DFT results

| Formula | Symmetry | System | Functional | E_surf [J m⁻²] |
|---|---|---|---|---|
| NiCu2Au5 | P4/mmm | (104) surface | DFT (r2SCAN) | 1.09 |